Computed values

[MACE-MPA-0 (machine-learned potential)] xenotime yttrium phosphate: unit cell volume (Z = 4) = 296.9 Å³
[r²SCAN] Ta3Sr8NaO15 (space group P63/m): unit cell volume = 884.5 Å³, number of formula units Z = 2